Calculated properties

1. CdZrN2 in I41/amd: PET-MAD-S 1.6 (machine-learned potential) unit cell volume 207.4 Å³, number of formula units Z 4
2. MoAu5 in No. 65: DFT-PBEsol (remark: not the ground state) cell volume 202.3 Å³, number of atoms in the cell 12
3. Li4Y3Ga4 in Immm: DFT-PBE unit cell volume 442.6 Å³, number of atoms in the cell 22
4. NaAg3HfTe4 in No. 215: M06-SX unit-cell volume 293.7 Å³, number of atoms in the cell 9, volume per atom 32.63 Å³
5. Rb2BaTe2O8 in No. 2: DFT-r2SCAN cell volume 250.6 Å³, number of formula units Z 1
6. In in Im-3m: DFT-PBE volume of the unit cell 55.54 Å³, number of atoms in the cell 2
7. KLuSn2O6 in P4/mmm: MACE-MPA-0 (machine-learned potential) unit cell volume 133.0 Å³, number of atoms in the cell 10, volume per atom 13.30 Å³
8. Co6NiTa2Ti2 in P3m1: DFT-r2SCAN cell volume 139.7 Å³, number of formula units Z 1
9. CaY2Au3 in No. 123: DFT-r2SCAN volume of the conventional unit cell 139.8 Å³, number of formula units Z 1
10. TiHfO4 in Pnc2: DFT-PBEsol unit cell volume 133.5 Å³, number of formula units Z 2
11. Ca3Ni6PtB2 in No. 166: DFT-r2SCAN conventional cell volume (hexagonal axes) 489.6 Å³, number of atoms in the cell 36
12. Zr2TiPtSe8 in No. 10: r²SCAN+D3(BJ) conventional cell volume (Z = 1) 283.2 Å³
13. ordered Hg0.25Zn0.75S0.5Se0.5 in No. 25: DFT-r2SCAN volume of the conventional unit cell 181.2 Å³, number of atoms in the cell 8
14. Hg3SO6 in No. 152: rev-vdW-DF2 unit cell volume (Z = 3) 447.4 Å³
15. BaCu2Al in No. 166: MS0 volume of the unit cell (hexagonal axes) 272.1 Å³, number of atoms in the cell 12
16. Mg2TiGeO6 in R3: MACE-MPA-0+D3(BJ) (machine-learned potential) unit cell volume (hexagonal axes) 303.4 Å³, number of atoms in the cell 30